First-principles data

CrB-type HfAl in Cmcm, neutral Hf vacancy, Hf-rich by r²SCAN -> energy of formation 3.4 eV
SrGaSn in P63/mmc by r²SCAN -> imaginary part of the interband dielectric function at 0.5 eV 2.9, imaginary part of the interband dielectric function at 0.75 eV 4.6, imaginary part of the interband dielectric function at 1 eV 8.1, imaginary part of the interband dielectric function at 1.25 eV 21, imaginary part of the interband dielectric function at 1.5 eV 27, imaginary part of the interband dielectric function at 2 eV 22
HfTi4Os in C2/m, no. 12 by r²SCAN -> average interband contribution to Im(ε) in the 800–2500 nm range 38
Zr5Pb3Sb in P6_3/mcm, no. 193 by r²SCAN -> DOS at EF with SOC 0.42 per eV per atom
La2Pd3PtGa2 in P3m1, no. 156 by r²SCAN -> real dielectric function ε1(633 nm) -2.7, imaginary part of the relative permittivity at 633 nm 8.7
CrPt6Ag in P4/mmm, no. 123 by r²SCAN -> atomic volume 15 Å3/atom
monoclinic zirconium oxide in P2_1/c, no. 14, Y_Zr–Mg_Zr complex by PBE0 (remark: the host may rearrange around Mg_Zr–Y_Zr(+2); the host may rearrange around Mg_Zr(+1); the host may rearrange around Y_Zr(+1)) -> binding energy of the complex ((Mg_Zr–Y_Zr)^2+ formed from Mg_Zr^+ + Y_Zr^+, isolated defects minus complex) 0.81 eV
MoRu5 in Cm by r²SCAN -> bare conduction-electron plasma energy Ep 6.50 eV, minimum principal-axis bare plasma energy ħω_p,min 5.52 eV, lowest-energy plasmon 10.82 eV, solar absorptance of an opaque sample 29 %, T_lum (film thickness 10 nm) 7 %, hyperbolic window width 0.00 eV
MoNi3Ag4 in R3m, no. 160 by EAM (force field) -> lowest optical-branch frequency at the BZ center (negative for an imaginary mode) 33.61 cm⁻¹
CsErO2 in I-42d, no. 122 by PBE0 (remark: without LO-TO splitting) -> highest Γ-point phonon frequency 708 cm⁻¹
Ca5Al2 in Ibam, no. 72 by r²SCAN -> 44 component of the elastic stiffness tensor in Voigt notation 22.1 GPa, 55 component of the elastic stiffness tensor in Voigt notation 19.6 GPa, 66 component of the elastic stiffness tensor in Voigt notation 23.7 GPa
Sr3Sn2As4 in P2_1/c, no. 14 by r2SCAN+rVV10 and r2SCAN -> strongest infrared line wavenumber 141 cm⁻¹, band strength A of the most intense IR absorption 343 km/mol, total IR intensity 2216 km/mol, highest polar longitudinal optical phonon frequency 246 cm⁻¹
ScAgGa in P-6m2, no. 187 by MACE-MPA-0 (machine-learned potential) -> shear modulus (VRH average) 41.78 GPa, modulus of elasticity (Hill average) 106.5 GPa, stiffness matrix element C11 169.4 GPa, stiffness matrix element C12 71.33 GPa, stiffness matrix element C13 37.26 GPa, stiffness matrix element C33 108.5 GPa
RbNa2Te2 in P2_1/m, no. 11 by r2SCAN+rVV10 -> avg. Bader charge (Rb) 0.79 e, avg. Bader charge (Na) 0.82 e, avg. Bader charge (Te) -1.22 e
Fr2AgF4 in Cmce by r²SCAN -> magnitude of the Ag spin magnetic moment with spin-orbit coupling 0.56 μ_B, total spin mag. moment incl. SO coupling 0.99 μB per formula unit
platinum monosulfide (PtS) in P4_2/m, no. 84, Er_Pt, Wyckoff position 2e (0, 0, 0.25), at the chemical potential limit most favorable to the defect by r2SCAN with HSE06 band edges -> ΔHf (EF = E_VBM + Eg/2) 0.76 eV
TaAl in Cmmm, no. 65 by r²SCAN -> modulus of rigidity (G) 67.3 GPa, tensile modulus 178 GPa, transverse contraction ratio 0.32, D_calc 10.4 g/cm^3, bulk modulus B 166 GPa, universal anisotropy index (5G_V/GR + KV/KR − 6) 8.1
NiBe6 in R-3, no. 148, spin-orbit: if heavy by anisotropic Eliashberg theory in r2SCAN -> Tc (anisotropic Eliashberg, r2SCAN, any SOC correction included) 3.1 K
LaMn6GaGe5 in Amm2 by r²SCAN -> DOS(EF) 0.35 per eV per atom
PtCuZn in P3m1, no. 156 by r²SCAN -> DOS(EF) 0.24 per eV per atom
LuGaB2O6 in R-3, no. 148, +1.5% (0001) biaxial strain by SevenNet-0 (machine-learned potential) -> total energy per atom referenced to zero strain 4.797 meV atom⁻¹, average of the two in-plane principal stresses (tension taken as positive) 5.043 GPa
In5P3AsSb in Cm, no. 8 by PBE0-1/3 -> calculated lowest direct band-gap energy E_dir 1.608 eV
Sc4PtAgAu2 in R-3m, no. 166 by r²SCAN -> modulus of rigidity (G) 37.8 GPa, tensile modulus 102 GPa, transverse contraction ratio 0.35, D_calc 9.54 g/cm^3, bulk modulus B 115 GPa, universal anisotropy index (5G_V/GR + KV/KR − 6) 0.27
ZrTaC in P3m1 by r²SCAN -> imaginary part of the interband dielectric function at 3 eV 13, imaginary part of the interband dielectric function at 5 eV 10